crystal; space group; functional; result
Si3Ge5; Amm2; PET-OMat-S (machine-learned potential); volume of the conventional unit cell (16 atoms) 358.3 Å³
LiSc2NiC4; Immm; r2SCAN; "volume of the unit cell 169.9 Å³; number of atoms in the cell 16"
trigonal K3NaTe2O8; P-3m1; LAK; "unit cell volume 238.7 Å³; number of formula units Z 1"
hexagonal yttrium gallium nitride Y3GaN2; P63/mmc; r2SCAN; "unit-cell volume 216.5 Å³; number of formula units Z 2; volume per atom 18.04 Å³"